DFT results

r²SCAN run on orthorhombic ZrTaNi2 (Amm2) finished: E above hull = 89 meV per atom, cohesive energy (E_coh) = 6.03 eV per atom, total DOS at the Fermi energy = 0.82 per eV per atom, bare Sommerfeld coefficient = 7.68 mJ/(mol K²), density = 10.51 g/cm3, formation enthalpy with spin-orbit coupling = -0.292 eV per atom